With r²SCAN, we obtain for Al2Hf3MnV6 (P3m1) a cell volume per atom of 16 Å³/atom. Calculations on Bi2GaSn (P4/mmm) with r2SCAN+rVV10 yield a real part of the dielectric constant at a wavelength of 633 nm of -27 and an ε_2 at 633 nm of 34. With r²SCAN, we obtain for Cu3GaZn4 (P-6m2) a ΔE_f of -0.1 eV atom⁻¹. With r2SCAN+U+rVV10, we obtain for Br3FeK (Pnma) an elastic stiffness constant C44 of 15.8 GPa, an elastic stiffness constant C55 of 12.6 GPa and an elastic stiffness constant C66 of 19.8 GPa. Calculations on free holes in CK2N2 (C2/m) with HSE06 + SOC yield a highest power factor normalised by the relaxation time at 300 K of 18 ×10¹⁰ W/(m K² s), a highest power factor normalised by the relaxation time at 600 K of 29 ×10¹⁰ W/(m K² s) and a highest power factor normalised by the relaxation time at 900 K of 31 ×10¹⁰ W/(m K² s). Calculations on Bi3GaZr2 (P-4m2) with r²SCAN yield a zz component of the Zr electric-field-gradient tensor in its principal axis system of 1.57 ×10²¹ V/m², an EFG asymmetry (Zr) of 0.33, a Zr quadrupolar coupling constant C_Q (absolute value) of 6.68 MHz, a Zr NQR frequency ν_NQR (highest line) of 1.97 MHz, a zz component of the Ga electric-field-gradient tensor in its principal axis system of -11.0 ×10²¹ V/m² and an EFG asymmetry (Ga) of 0.00. Calculations on AgAl3As2S2 (Pmc21) with HSE06 yield a theoretical smallest valence-to-conduction band separation at the same k-point of 2.44 eV. With r²SCAN, we obtain for AsP2Sr (C2/m) a lightness (L*) of 67, an a* of -2, a CIELAB b* (+ yellow, − blue) of 0.00 and a chroma in the CIE L*a*b* colour space of 2.